Calculated properties

formula; symmetry; method; frequency of the lowest Γ-point optical mode (negative values denote imaginary frequencies) [1/cm]
Ta2AsP; P-6m2; DFT-r2SCAN; 153.1